Calculated properties

- Nb₂TaTi in #225: DFT-PBE cell volume (Z = 4) 286.2 Å³
- WMnPb₂O₆ in #225: r2SCAN+U cell volume 531.6 Å³, number of atoms in the cell 40
- ReScSi in #189: DFT (r2SCAN) cell volume (9 atoms) 142.1 Å³, volume per atom 15.79 Å³
- AlGa₂InAs₄ in #160: vdW-DF3-opt1 cell volume (hexagonal axes) 576.7 Å³, number of atoms in the cell 24
- InTe in #166: r2SCAN+rVV10 cell volume (hexagonal axes, Z = 6) 431.0 Å³
- Pb₃Ra in #221: r2SCAN+rVV10 cell volume 137.4 Å³, number of atoms in the cell 4, volume per atom 34.35 Å³
- Ga-II in #220: DFT (LDA) cell volume 207.8 Å³, number of atoms in the cell 12
- Rh₃IrYCa in #160: r2SCAN+SOC cell volume (hexagonal axes) 317.2 Å³, number of atoms in the cell 18, volume per atom 17.62 Å³